Crystal; Symmetry; Method; Remark; Result
δ-ZrH₂; -; DFT (LDA); -; unit-cell volume (Z = 4) 105.4 Å³
barium manganese selenide (BaMnSe₂); P2₁/c; r²SCAN+rVV10; -; unit-cell volume (16 atoms) 462.9 Å³
Cu2 Hg1 S2 Te1; P3m1; PET-MAD-S 1.6 (machine-learned potential); -; unit-cell volume (Z = 2) 265.7 Å³
molybdenum nitride (Mo₂N); R-3m; MACE-MPA-0 (machine-learned potential); -; unit-cell volume (hexagonal axes, 9 atoms) 106.7 Å³
rubidium potassium phosphide (RbKP₆); P4/nbm; DFT (r2SCAN); -; "unit-cell volume 519.1 Å³; number of atoms in the cell 16"
orthorhombic ZnSiN₂; -; r²SCAN+D4; -; unit-cell volume (16 atoms) 163.0 Å³
potassium magnesium tin telluride (K₂MgSnTe₄); I-42m; PET-OMat-S+D3(BJ) (machine-learned potential); -; "unit-cell volume 525.7 Å³; number of formula units Z 2; volume per atom 32.85 Å³"
As2 Mg3 P1 Rb1 Zn1; Pmm2; DFT (PBEsol); -; "unit-cell volume 190.5 Å³; number of formula units Z 1; volume per atom 23.81 Å³"
strontium silver selenide (SrAg₂Se₂); P-3m1; DFT (r2SCAN); -; "unit-cell volume (5 atoms) 124.3 Å³; volume per atom 24.86 Å³"
As1 Ir1 Sb1; P2₁/c; DFT (r2SCAN); -; "unit-cell volume 240.0 Å³; number of formula units Z 4"
Cd-Sn-Bi compound CdSnBi₂; Fm-3m; MACE-MPA-0 (machine-learned potential); -; unit-cell volume (Z = 4) 458.9 Å³
Be2 Se1 Te1; Pca2₁; r²SCAN+rVV10; -; unit-cell volume (32 atoms) 627.8 Å³
vanadium chromium carbide (V₂Cr₂C₃); C2/m; DFT (PBEsol); -; "unit-cell volume (14 atoms) 133.7 Å³; volume per atom 9.553 Å³"
gallium aluminum arsenide (GaAlAs₂); Pmn2₁; DFT (PBEsol); -; "unit-cell volume 182.5 Å³; number of atoms in the cell 8; volume per atom 22.81 Å³"
zinc indium aluminum nitride (Zn₃InAlN₄); Pc; DFT (r2SCAN); -; unit-cell volume (Z = 4) 437.4 Å³
Mn-Pd-Sn compound Mn₂Pd₇Sn₃; I4/mmm; DFT (r2SCAN); -; "unit-cell volume 389.5 Å³; number of atoms in the cell 24"
Rh-Co-Ga compound Rh₃CoGa₄; P4/mmm; PET-OMat-S (machine-learned potential); -; "unit-cell volume 108.2 Å³; number of formula units Z 1"
zinc indium telluride (ZnIn₂Te₄); I-4; PBE+D3; -; unit-cell volume (Z = 2) 460.9 Å³
Rb5F6; C2/m; DFT (r2SCAN); -; "unit-cell volume 544.1 Å³; number of formula units Z 2"
CoNi3Si4; Pm; DFT (r2SCAN); -; "unit-cell volume 188.8 Å³; number of atoms in the cell 16; volume per atom 11.80 Å³"
Ba3Gd2O5Br2; I4/mmm; DFT (r2SCAN); -; "unit-cell volume 523.2 Å³; number of atoms in the cell 24"
O8 Si1 Sn3; Immm; DFT (PBE); -; "unit-cell volume 274.3 Å³; number of atoms in the cell 24"
delta-WN; P-6m2; PET-MAD-S 1.6 (machine-learned potential); -; unit-cell volume (2 atoms) 20.27 Å³
La10Ag8ZnCu; I4/mmm; DFT (r2SCAN); -; unit-cell volume (40 atoms) 1091 Å³
osmium vanadium oxide (OsV₂O₆); P-42₁m; DFT (r2SCAN); -; unit-cell volume (Z = 2) 181.4 Å³
O9 P2 Sn4; P-1; DFT (r2SCAN); -; unit-cell volume (Z = 2) 539.4 Å³
Pd; Fd-3m; MEAM (force field); -; unit-cell volume (24 atoms) 386.2 Å³
Hg1 O8 Rh1 S2; P-1; DFT (r2SCAN); -; "unit-cell volume 162.5 Å³; number of formula units Z 1; volume per atom 13.54 Å³"
S1 Se3 Y4; Pm-3m; DFT (r2SCAN); -; "unit-cell volume 185.8 Å³; number of formula units Z 1"
Cd2 O6 Si1 Sn1; R3; MACE-MPA-0+D3(BJ) (machine-learned potential); -; "unit-cell volume (hexagonal axes) 355.6 Å³; number of atoms in the cell 30"
C1 Cu1 N1; P6mm; r²SCAN+D3(BJ); doubtful: it relaxed to a cell whose proportions differ from the given one's by over 8%; "unit-cell volume 44.32 Å³; number of formula units Z 1"
yttrium aluminum nitride (YAl₄N₅); Cmc2₁; DFT (r2SCAN); -; unit-cell volume (Z = 4) 464.4 Å³